Calculated properties

Bi1 O8 P2 Sc1 [#164] | r2SCAN shifted to the HSE06 gap | static refractive index n(0): 1.86 | optical dielectric constant: 3.48 | refractive index at a wavelength of 589 nm: 1.90 | optical birefringence (λ → ∞): 0.044 | birefringence Δn at 589 nm: 0.041 | Abbe's number: 35
Rb1 S4 Sr1 Ta1 [#11] | r2SCAN+rVV10 | mean atoms-in-molecules (AIM) basin volume for Rb: 28.5 Å³ | mean atoms-in-molecules (AIM) basin volume for Sr: 19.3 Å³ | mean atoms-in-molecules (AIM) basin volume for Ta: 14.2 Å³ | mean atoms-in-molecules (AIM) basin volume for S: 35.5 Å³
H2 S2 Sr1 [#164] | r2SCAN+rVV10 | monolayer thickness between outermost atomic centers: 5.42 Å | layer strain upon isolation from the bulk: 0.3 % | bulk interlayer spacing: 5.84 Å | min. interlayer contact length: 2.70 Å
C11H17CoNO7S2 [#15] | r2SCAN+rVV10 | C 2p orbital occupancy per atom: 2.7 | C 2p-band center vs. VBM (occupied states): -6.26 eV | O 2p orbital occupancy per atom: 4.8 | O 2p-band center vs. VBM (occupied states): -4.66 eV | S 3p orbital occupancy per atom: 2.7 | S 3p-band center vs. VBM (occupied states): -5.82 eV